DFT results

Al2SbP (No. 115) / PBE / unit cell volume 100.8 Å³ / number of formula units Z 1 / volume per atom 25.19 Å³
Ba3BeN2O (P4/mmm) / HSE06 / unit-cell volume 143.7 Å³ / number of atoms in the cell 7
Tl2PBi (I-42d) / MACE-MPA-0 (machine-learned potential) / volume of the unit cell (16 atoms) 547.3 Å³
Lu5S2 (No. 15) / r2SCAN / cell volume V (28 atoms) 656.3 Å³
1T-Ta2CS2 (P-3m1) / vdW-DF-cx / cell volume V (5 atoms) 78.75 Å³ / volume per atom 15.75 Å³
PTO (No. 38) / PBEsol / unit cell volume 123.5 Å³ / number of atoms in the cell 10
K2Al2O2TeS (No. 25) / SevenNet-0 (machine-learned potential) / volume of the unit cell (8 atoms) 182.6 Å³ / volume per atom 22.82 Å³
Pd5ZnSi (No. 123) / r2SCAN / unit cell volume 104.1 Å³ / number of atoms in the cell 7 / volume per atom 14.87 Å³
YSc2AlN4 (No. 47) / PBE / volume of the conventional unit cell (8 atoms) 93.61 Å³
K2OsO2Br2Cl2 (No. 69) / r2SCAN+D3(BJ)-ATM / conventional cell volume 886.8 Å³ / number of formula units Z 4
Ga5Al3Se7S (No. 156) / r2SCAN+D3(BJ) / volume of the unit cell 387.2 Å³ / number of formula units Z 1 / volume per atom 24.20 Å³
Ga2InAlO6 (No. 8) / MACE-MPA-0 (machine-learned potential) / cell volume V 231.8 Å³ / number of formula units Z 2 / volume per atom 11.59 Å³
Ba3GeAs4 (No. 62) / r2SCAN+rVV10 / cell volume 965.8 Å³ / number of atoms in the cell 32
LiCo2O4 (P2/m) / r2SCANh / unit cell volume 64.05 Å³ / number of atoms in the cell 7 / volume per atom 9.150 Å³
Sb2Se2Te (R-3m) / r2SCAN+D3(BJ) / unit cell volume (hexagonal axes, Z = 3) 431.8 Å³ / volume per atom 28.78 Å³
ZrSSe (No. 11) / optB88-vdW / unit-cell volume 147.9 Å³ / number of formula units Z 2 / volume per atom 24.65 Å³
Au3Al (No. 194) / PBEsol / unit cell volume (Z = 2) 131.4 Å³ / volume per atom 16.43 Å³
Cs2Te5 (C2/m) / MS1 / volume of the unit cell (Z = 2) 624.3 Å³
HfO2 (Pca21) / r2SCAN / conventional cell volume 133.6 Å³ / number of formula units Z 4
Ni2Co3O9 (No. 2) / r2SCAN / cell volume V (Z = 2) 243.0 Å³
lithium tellurate (No. 14) / r2SCAN+rVV10 / cell volume 590.8 Å³ / number of atoms in the cell 56 / volume per atom 10.55 Å³
YSe2 (Immm) / r2SCAN+rVV10 / unit cell volume 304.2 Å³ / number of formula units Z 4 / volume per atom 25.35 Å³
B4As3P (No. 215) / PBEsol / unit cell volume (Z = 1) 104.8 Å³
RbKCl2F12 (No. 148) / PBEsol / conventional cell volume (hexagonal axes, 48 atoms) 729.1 Å³
Gd24Ga8O47 (No. 6) / r2SCAN / unit-cell volume 1106 Å³ / number of atoms in the cell 79 / volume per atom 14.00 Å³
LiHfIrSn (F-43m) / MS2 / volume of the conventional unit cell 260.4 Å³ / number of formula units Z 4
CrCo5 (No. 12) / r2SCAN / unit cell volume 133.2 Å³ / number of atoms in the cell 12
Mn3Ge (P63/mmc) / PET-OMat-S (machine-learned potential) / cell volume V (8 atoms) 92.79 Å³
NbRhSb (No. 216) / r2SCAN-L / unit cell volume (12 atoms) 240.1 Å³
SrPtCu (No. 187) / r2SCAN+SOC / unit cell volume 67.35 Å³ / number of formula units Z 1
carbon ditelluride (No. 136) / rev-vdW-DF2 / unit cell volume (6 atoms) 209.9 Å³
La3GeN3O2 (No. 42) / r2SCAN / cell volume (72 atoms) 1063 Å³ / volume per atom 14.77 Å³